DFT results

ZnVO3 (#9) by r2SCAN => bulk modulus 163 GPa
La2CuFeO6 (#148) by r2SCAN+U => quadrupole coupling size (Cu) 0.300 MHz, highest NQR line (Cu) 0.150 MHz, field gradient Vzz (Fe) 0.79 ×10²¹ V/m², field gradient's asymmetry (Fe) 0.00, field gradient Vzz (O) 7.60 ×10²¹ V/m², field gradient's asymmetry (O) 0.13